{"compound": "clausthalite (lead monoselenide)", "experiment": "formation enthalpy -24.6 kcal/mol, or -0.533 eV/atom (298 K)", "method": "r2SCAN+rVV10, corrected for spin-orbit coupling", "formation energy per atom [eV per atom]": -0.6}
{"compound": "ZrHfSe2Te2", "space_group": "P2/m", "method": "PET-OMat-S (machine-learned potential)", "remark": "doubtful: it includes the strain energy of another functional's geometry", "formation energy per atom [eV per atom]": -1.1}
{"compound": "BaCd2F6", "space_group": "P-31m", "method": "DFT (r2SCAN)", "formation energy per atom [eV per atom]": -3.0}
{"compound": "magnesium zirconium trioxide", "space_group": "R32", "method": "DFT (r2SCAN)", "formation energy per atom [eV per atom]": -3.3}